First-principles data

Ba₂TiSiP₄ (#36) | r2SCAN | cell volume V (32 atoms): 862.1 Å³
Cs₄TlCa₃F₁₂ (#229) | r2SCAN | cell volume V: 764.8 Å³ | number of formula units Z: 2 | volume per atom: 19.12 Å³